[r²SCAN] V (space group Im3̄m): cell volume = 26.94 Å³, number of atoms in the cell = 2, volume per atom = 13.47 Å³
[GGA-PBE] Fe₆AgGe₄ (space group R3̄m): cell volume (hexagonal axes, Z = 3) = 440.6 Å³, volume per atom = 13.35 Å³
[EAM (force field)] Zr₄AgCu (space group P4/mmm) (remark: doubtful: it relaxed to a cell whose proportions differ from the given one's by over 8%): cell volume (6 atoms) = 119.5 Å³, volume per atom = 19.91 Å³
[r²SCAN] ScVO3 (space group R-3): cell volume (hexagonal axes) = 326.2 Å³, number of formula units Z = 6
[HSE12s] Li₆AsSb (space group P6̄m2): cell volume = 140.8 Å³, number of formula units Z = 1
[r²SCAN+D4] hexagonal BN: cell volume (4 atoms) = 35.68 Å³
[r²SCAN+rVV10] Nb5V7O30 (space group P2): cell volume = 528.4 Å³, number of atoms in the cell = 42, volume per atom = 12.58 Å³
[r²SCAN] Y₂RhAuAl₄ (space group Amm2): cell volume = 306.7 Å³, number of formula units Z = 2
[PET-OMAD-S (machine-learned potential)] cubic antiperovskite La₃AlN: cell volume = 130.0 Å³, number of atoms in the cell = 5
[r²SCAN+SOC] YSc₂In₃Te₆ (space group C2/m): cell volume = 765.4 Å³, number of atoms in the cell = 24
[r²SCAN] Na2ZnSnS4 (space group I-42m): cell volume (Z = 2) = 396.5 Å³
[B1WC] K₂MgGeS₄ (space group I4̄2m): cell volume (16 atoms) = 370.6 Å³